At the DFT (r2SCAN) level, monoclinic Sr<sub>2</sub>TiS<sub>8</sub>O<sub>28</sub> (space group P2<sub>1</sub>/c, no. 14) shows a theoretical min. direct gap of 2.25 eV.
At the DFT (r2SCAN) level, orthorhombic Y<sub>3</sub>BiO<sub>7</sub> (space group Cmcm, no. 63) (calculated at 300 K) shows a frequency below which phonons contribute 50% of κ<sub>L</sub> in 100 nm grains of 66 cm⁻¹ and a frequency below which phonons contribute 90% of κ<sub>L</sub> in 100 nm grains of 336 cm⁻¹.
According to r2SCAN+rVV10, La4AuTe3 (space group Cmmm) has a stiffness coefficient c<sub>11</sub> of 92.2 GPa, a stiffness coefficient c<sub>12</sub> of 23.4 GPa, a stiffness coefficient c<sub>13</sub> of 64.1 GPa, a stiffness coefficient c<sub>22</sub> of 130 GPa, a stiffness coefficient c<sub>23</sub> of 20.8 GPa and a stiffness coefficient c<sub>33</sub> of 91.8 GPa.
At the r2SCAN+rVV10 level, tetragonal K<sub>5</sub>Te<sub>3</sub> (space group I4/m, no. 87) shows a shear elastic modulus of 11.2 GPa, an E of 27.9 GPa, a lateral contraction ratio ν of 0.24, a crystal density of 3.24 g cm⁻³, a bulk modulus −V(∂P/∂V) of 18.0 GPa and an A<sub>U</sub> of 0.10.